Simulation summary

According to r2SCAN+D3(BJ), InGaSe2 (space group R3m) (remark: without LO-TO splitting) has an ω_max(Γ) of 297 cm-1.